First-principles data

orthorhombic Cl1 Li1 O4 (Cmcm) by MACE-MPA-0 (machine-learned potential) => volume of the unit cell 328.9 Å³, number of atoms in the cell 24
orthorhombic La1 Mg2 Ni1 (Cmcm) by r2SCAN meta-GGA => volume of the unit cell (16 atoms) 357.0 Å³
monoclinic Co3 Ni4 (C2/m) by r2SCAN meta-GGA => volume of the unit cell 148.7 Å³, number of formula units Z 2, volume per atom 10.62 Å³
orthorhombic N3 Ta2 W1 (Amm2) by DFT (PBEsol) => volume of the unit cell 125.1 Å³, number of atoms in the cell 12, volume per atom 10.42 Å³
hexagonal Cu5 Li1 (P6/mmm) by SCAN => volume of the unit cell (Z = 1) 78.73 Å³
monoclinic Li5 Mn2 O8 (Pm) by r²SCAN+U => volume of the unit cell (15 atoms) 167.7 Å³
chalcopyrite ZnGeAs$_{2}$ (I$\bar{4}$2d) by DFT (PBEsol) => volume of the unit cell (16 atoms) 359.0 Å³, volume per atom 22.44 Å³
NbO2Cl (Cmcm) by r²SCAN+rVV10 => volume of the unit cell 252.6 Å³, number of formula units Z 4
HfSnTe2Se2 (C2) by r2SCAN meta-GGA => volume of the unit cell 441.2 Å³, number of formula units Z 2
CdP2 (I4122) by PET-OMAD-S (machine-learned potential) => volume of the unit cell 261.3 Å³, number of formula units Z 4
orthorhombic Mo$_{2}$C by PET-OMat-S (machine-learned potential) => volume of the unit cell 149.9 Å³, number of formula units Z 4, volume per atom 12.49 Å³
tetragonal Cd1 Mg2 S5 Zn2 (I$\bar{4}$m2) by r2SCAN meta-GGA => volume of the unit cell 437.7 Å³, number of formula units Z 2